Calculated properties

Q: What does r²SCAN give for CaO<sub>2</sub>Zn (space group Pnma)?
A: The K is 106 GPa.